First-principles data

## K₄Ge₂Si₃O₁₂ (R3̄c)
r²SCAN results
unit cell volume (hexagonal axes): 1525 Å³
number of atoms in the cell: 126

## Ag₂FeSnS₄ (Fmm2)
GGA-PBEsol results
cell volume (32 atoms): 698.1 Å³

## C₁₂H₂₀N₂O (P2₁)
r²SCAN+rVV10 results
conventional cell volume: 557.2 Å³
number of atoms in the cell: 70

## PdSe₂I₆ (P1̄)
r²SCAN+rVV10 results
cell volume: 324.2 Å³
number of atoms in the cell: 9

## MnPtSb (F-43m)
r²SCAN results
cell volume (Z = 4): 239.8 Å³

## LiIr (P6̄m2)
AM05 results
cell volume: 26.32 Å³
number of atoms in the cell: 2
volume per atom: 13.16 Å³

## La (Im3̄m)
r²SCAN results
unit cell volume: 76.53 Å³
number of atoms in the cell: 2

## Sb₂TeSe₂ (P3̄m1)
r²SCAN+rVV10 results
volume of the conventional unit cell (Z = 1): 147.4 Å³
volume per atom: 29.48 Å³

## Bi2Sb4Te7Se2 (P-3m1)
r²SCAN+D4 results
unit cell volume: 484.2 Å³
number of atoms in the cell: 15

## Zr₂SnS₆ (C2/m)
r²SCAN+rVV10 results
unit cell volume: 407.5 Å³
number of atoms in the cell: 18
volume per atom: 22.64 Å³

## Al₂GaN₃ (I4/mmm)
PET-OMat-S (machine-learned potential) results
unit cell volume (12 atoms): 106.3 Å³
volume per atom: 8.857 Å³

## Mg2Zn4SeS4Te (Cm)
GGA-PBEsol results
unit cell volume (24 atoms): 533.4 Å³

## SiAs2S4 (C2)
r²SCAN+rVV10 results
unit-cell volume (Z = 2): 348.6 Å³

## SiSn (P-3m1)
LDA results
unit-cell volume: 209.2 Å³
number of atoms in the cell: 8

## YNi2Zn3 (P6/mmm)
LDA results
conventional cell volume (Z = 1): 85.86 Å³
volume per atom: 14.31 Å³

## CuAuAl₂S₄ (I4̄)
MACE-MPA-0+D3(BJ) (machine-learned potential) results
conventional cell volume: 310.4 Å³
number of formula units Z: 2